RbScGeSe3 (P21/m); r2SCAN+rVV10; m_e* (DOS) 0.87 m₀; effective density of states for electrons at room temperature 2e+19 cm^-3; energy separation to the next conduction band 0.21 eV; valence-band hole effective mass 1.1 m₀; effective hole mass for density of states calculations 3.7 m₀; effective density of states at the valence band edge at room temperature 1.8e+20 cm^-3
monoclinic AgF3RbTl (P2_1/m, #11); DFT-r2SCAN; m_e* (DOS) 1.7 m₀; effective density of states for electrons at room temperature 5.4e+19 cm^-3; energy separation to the next conduction band 1.26 eV; valence-band hole effective mass 1.5 m₀; effective hole mass for density of states calculations 4.7 m₀; effective density of states at the valence band edge at room temperature 2.5e+20 cm^-3
monoclinic BaInNbO5 (C2/c, #15); DFT-r2SCAN; m_e* (DOS) 0.62 m₀; effective density of states for electrons at room temperature 1.2e+19 cm^-3; energy separation to the next conduction band 0.41 eV; valence-band hole effective mass 3.7 m₀; effective hole mass for density of states calculations 6.0 m₀; effective density of states at the valence band edge at room temperature 3.7e+20 cm^-3
orthorhombic S2Se2Tl2U (Immm, #71); r2SCAN+rVV10; m_e* (DOS) 5.5 m₀; effective density of states for electrons at room temperature 3.2e+20 cm^-3; energy separation to the next conduction band 0.04 eV; valence-band hole effective mass 0.97 m₀; effective hole mass for density of states calculations 1.9 m₀; effective density of states at the valence band edge at room temperature 6.7e+19 cm^-3
rhombohedral Nd6O12Pu (R-3, #148); DFT-r2SCAN; m_e* (DOS) 16 m₀; effective density of states for electrons at room temperature 1.7e+21 cm^-3; energy offset of the next same-spin conduction band 0.00 eV; energy offset to the CBM of the other spin channel 0.61 eV; valence-band hole effective mass 25 m₀; effective hole mass for density of states calculations 9.5 m₀
monoclinic Br6CsLiMo (C2, #5); r2SCAN+U+rVV10; m_e* (DOS) 4.7 m₀; effective density of states for electrons at room temperature 2.5e+20 cm^-3; energy offset of the next same-spin conduction band 2.01 eV; energy offset to the CBM of the other spin channel 1.45 eV; valence-band hole effective mass 6.4 m₀; effective hole mass for density of states calculations 2.8 m₀
orthorhombic AlBa2Te5Ti (Cmc2_1, #36); r2SCAN+rVV10; m_e* (DOS) 6.9 m₀; effective density of states for electrons at room temperature 4.6e+20 cm^-3; energy offset of the next same-spin conduction band 0.00 eV; energy offset to the CBM of the other spin channel 0.33 eV; valence-band hole effective mass 3.5 m₀; effective hole mass for density of states calculations 6.1 m₀
monoclinic C16H16Br2O4S2 (C2/c, #15); r2SCAN+rVV10; m_e* (DOS) 12 m₀; effective density of states for electrons at room temperature 1.1e+21 cm^-3; energy separation to the next conduction band 0.00 eV; valence-band hole effective mass 4.0 m₀; effective hole mass for density of states calculations 7.1 m₀; effective density of states at the valence band edge at room temperature 4.7e+20 cm^-3
Na2CaPd2O6 (C2/m); DFT-r2SCAN; m_e* (DOS) 3.9 m₀; effective density of states for electrons at room temperature 2e+20 cm^-3; energy separation to the next conduction band 0.25 eV; valence-band hole effective mass 2.1 m₀; effective hole mass for density of states calculations 2.4 m₀; effective density of states at the valence band edge at room temperature 9.6e+19 cm^-3
monoclinic Br4Cs2O2U (P2_1/c, #14); r2SCAN+rVV10; m_e* (DOS) 36 m₀; effective density of states for electrons at room temperature 5.5e+21 cm^-3; energy separation to the next conduction band 0.00 eV; valence-band hole effective mass 7.7 m₀; effective hole mass for density of states calculations 7.1 m₀; effective density of states at the valence band edge at room temperature 4.8e+20 cm^-3